Computed values

CrSnF4 (space group C2/c)
functional: r²SCAN+U
μ0M: 0.53 T

FeCu3 (space group P-6m2)
functional: DFT (r2SCAN)
μ0M: 0.72 T
Fermi-level spin polarization: -28 %

monoclinic OsAcNa2O6 (space group P21/c, no. 14)
functional: DFT (r2SCAN)
μ0M: 0.084 T
Fermi-level spin polarization: 97 %

NiRhPtZn (space group F-43m)
functional: DFT (r2SCAN)
μ0M: 0.42 T